Simulation summary

NiAs-type AuSn was studied in DFT-PBEsol, where its lowest q = 0 optical phonon frequency ν$_{opt}$ (minus sign if imaginary) equals 53.32 cm⁻¹.